With DFT-r2SCAN, we obtain for RuRhPt2 (No. 99) an incompressibility of 289 GPa. With DFT-r2SCAN, we obtain for CaZnGa2Al (I-4m2) an incompressibility of 68 GPa.